| Formula | Space group | Theory | Result |
|---|---|---|---|
| CuLuS2 | P3m1 | r2SCANh | volume of the unit cell 78.08 Å³; number of formula units Z 1; volume per atom 19.52 Å³ |
| Na2PbS2 | P-3m1 | r2SCAN | unit cell volume 121.6 Å³; number of atoms in the cell 5; volume per atom 24.33 Å³ |
| ScInN2 | Pmmm | PET-MAD-S 1.6 (machine-learned potential) | volume of the conventional unit cell 143.0 Å³; number of atoms in the cell 12 |
| CSi7 | P3m1 | WC | unit cell volume (8 atoms) 141.8 Å³ |
| BV2 | I4/mcm | r2SCAN | conventional cell volume 124.8 Å³; number of formula units Z 4 |
| CsNa2SbSeS3 | Cm | PET-OMAD-S+D3(BJ) (machine-learned potential) | unit cell volume 434.3 Å³; number of atoms in the cell 16; volume per atom 27.15 Å³ |
| InLa3Te6 | Cmc2_1 | r2SCAN+rVV10 | cell volume 1464 Å³; number of formula units Z 4 |
| europium dicarbide (EuC2) | C2/c | HSE12s | unit cell volume (Z = 4) 225.8 Å³ |